Formula  Space group  Functional  Electronic specific heat coefficient C_el/T [mJ/(mol K²)]
ZnTi8Sb2  C2/m, monoclinic  PBEsol+DMFT  51.94
Ta8Rh  I4/mmm  PBEsol+DMFT  18.648